Computed values

compound, symmetry, theory, atomic volume [Å³/atom]
tetragonal MgScRhPt, "P-42m, #111", r2SCAN meta-GGA, 16.0
Cu3PTe4, P-43m, PET-OMat-S (machine-learned potential), 26.2